Computed values

formula; space group; theory; vib. entropy (50 K) [J/(mol K)]; vib. entropy (100 K) [J/(mol K)]; vib. entropy (200 K) [J/(mol K)]; vib. entropy (298 K) [J/(mol K)]; vib. entropy (600 K) [J/(mol K)]; vib. entropy (1000 K) [J/(mol K)]
Ni2FeTaO6; R3; r2SCAN+U; 8; 38; 115; 183; 334; 455